Formula, Space group, Method, Remark, Result
YCa3, Pm-3m, r²SCAN, -, cell volume 161.2 Å³; number of atoms in the cell 4
Cu3Ni, Fm-3m, r²SCAN, -, cell volume 179.3 Å³; number of formula units Z 4
SnClBr3, Cc, r2SCAN+D3(BJ), -, cell volume 615.7 Å³; number of formula units Z 4; volume per atom 30.79 Å³
K2NiF4-type RuBa2O4, -, GGA-PBE, -, cell volume 221.4 Å³; number of atoms in the cell 14
SnPbO3, R3c, HSE, -, "cell volume (hexagonal axes, Z = 6) 409.2 Å³"
Zr2PbBaO6, P4/mmm, GGA-PBEsol, -, cell volume (10 atoms) 144.7 Å³; volume per atom 14.47 Å³
GaIr7, Fm-3m, GGA-PBEsol, -, cell volume 448.9 Å³; number of formula units Z 4; volume per atom 14.03 Å³
Cu2Rb2SeTe, P-6m2, PET-MAD-S 1.6 (machine-learned potential), -, cell volume (6 atoms) 171.3 Å³
Pb2TeBr2, C2/m, r2SCAN+rVV10, -, cell volume 348.1 Å³; number of formula units Z 2; volume per atom 34.81 Å³
Al10PdLa2, I4/mmm, r²SCAN, -, cell volume 525.5 Å³; number of atoms in the cell 26
SnPb2S2Te, Imm2, PET-OMat-S (machine-learned potential), -, cell volume (12 atoms) 352.0 Å³; volume per atom 29.33 Å³
Hf2SiO6, I4_1/a, r²SCAN, -, cell volume 739.4 Å³; number of atoms in the cell 72
Pb4SSe2Te, R3m, rev-vdW-DF2, -, cell volume (hexagonal axes) 945.5 Å³; number of formula units Z 3; volume per atom 39.40 Å³
Nb2Ti3MoN6, P4/mmm, GGA-PBEsol, -, cell volume (Z = 1) 118.0 Å³; volume per atom 9.830 Å³
Au2Cs3Br, Cmcm, r2SCAN+rVV10, -, cell volume 974.9 Å³; number of atoms in the cell 24; volume per atom 40.62 Å³
InB5P3Sb3, P3m1, HSE, -, cell volume (Z = 1) 203.4 Å³
CrSn2Te2F2, P-4m2, r²SCAN, not the ground state, cell volume 162.9 Å³; number of formula units Z 1; volume per atom 23.27 Å³
VHgAgF6, P-31c, PBE+U, -, cell volume (Z = 2) 274.3 Å³; volume per atom 15.24 Å³
La2AgPd5S8, Pmmm, GGA-PBEsol, -, cell volume (Z = 2) 610.6 Å³; volume per atom 19.08 Å³
GaHg2AgS4, I-42m, HSE, -, cell volume (16 atoms) 381.7 Å³; volume per atom 23.86 Å³
SnTaSe4, C2/m, HSE06+D3(BJ), -, cell volume 278.2 Å³; number of atoms in the cell 12
Ti3CSb, Pnma, r2SCAN+rVV10, -, cell volume (20 atoms) 300.6 Å³; volume per atom 15.03 Å³
CuAsTe, Pnma, PET-OMat-S (machine-learned potential), -, cell volume 304.2 Å³; number of formula units Z 4; volume per atom 25.35 Å³
MoW2ZrN4, P2/m, GGA-PBEsol, -, cell volume (8 atoms) 82.97 Å³